According to r2SCAN, the scandium manganese germanide Sc<sub>2</sub>Mn<sub>3</sub>Ge in Ama2 has a formation enthalpy of -0.37 eV atom⁻¹.
According to r2SCAN, a random alloy of Gd0.125Y0.875NbO4 in C2/c has a formation enthalpy of -3.46 eV atom⁻¹.
At the r2SCAN level, the random-alloy phase of ZnSn<sub>x</sub>Ge<sub>1−x</sub>P<sub>2</sub> (x = 0.25) in I-42d shows a formation enthalpy of -0.28 eV atom⁻¹.
At the r2SCAN+rVV10 level, Ba<sub>4</sub>I<sub>3</sub>Sb in P2/c shows a formation enthalpy of -1.64 eV atom⁻¹.
At the r2SCAN level, the potassium niobium oxide K<sub>5</sub>NbO<sub>5</sub> in Pbcm shows a formation enthalpy of -2.07 eV atom⁻¹.
According to PBEsol, Cd<sub>2</sub>Pb<sub>3</sub>S<sub>3</sub>Te<sub>2</sub> in R3m has a formation enthalpy of -0.42 eV atom⁻¹.
According to r2SCAN+rVV10, Ag2InSiTe4 in Fmm2 has a formation enthalpy of -0.11 eV atom⁻¹.
According to HSE06, the chromium rhodium oxide CrRh<sub>3</sub>O<sub>6</sub> in P2<sub>1</sub>/c has a formation enthalpy of -1.25 eV atom⁻¹.
According to HSE06, NO<sub>5</sub>Sc<sub>5</sub> in C2/m (remark: doubtful: it includes the strain energy of another functional's geometry) has a formation enthalpy of -3.16 eV atom⁻¹.
At the r2SCAN level, the rubidium silver fluoride Rb<sub>2</sub>AgF<sub>6</sub> in I4/mmm shows a formation enthalpy of -2.01 eV atom⁻¹.
At the r2SCAN level, the Fe-Hf-In compound Fe<sub>2</sub>HfIn in Pmma shows a formation enthalpy of -0.10 eV atom⁻¹.
At the r2SCAN level, the zinc iron tantalum nitride Zn<sub>3</sub>FeTa<sub>2</sub>N<sub>6</sub> in P2<sub>1</sub> shows a formation enthalpy of -0.62 eV atom⁻¹.
According to r2SCAN+D3(BJ), ordered In<sub>0.75</sub>Al<sub>0.25</sub>P<sub>0.75</sub>As<sub>0.25</sub> in Cm has a formation enthalpy of -0.43 eV atom⁻¹.
According to PET-OMAD-S (machine-learned potential), the copper germanide Cu<sub>7</sub>Ge in Fm-3m has a formation enthalpy of -0.02 eV atom⁻¹.
According to r2SCAN, Ruddlesden-Popper MnO<sub>4</sub>Sr<sub>2</sub> has a formation enthalpy of -2.78 eV atom⁻¹.
According to LDA, ordered Mg<sub>0.25</sub>Cd<sub>0.5</sub>Zn<sub>0.25</sub>Te in R3m (remark: doubtful: it includes the strain energy of another functional's geometry) has a formation enthalpy of -0.39 eV atom⁻¹.